First-principles data

crystal & symmetry & functional & remark & result \\
\hline
FeY2B6 & Pbam & DFT (r2SCAN) & - & net magnetic moment 0.00 μB/formula unit \\
Cr2(SO4)3 & R-3 & HSEsol & in its own antiferromagnetic order & magnetic moment per formula unit 0.00 μB \\
InZr2 & P63/mmc & DFT (r2SCAN) & - & total magnetic moment 0.00 μB per formula unit \\
VOsPt2 & P4/mmm & MS0 & another spin order may be lower & magnetic moment 0.59 μB/formula unit \\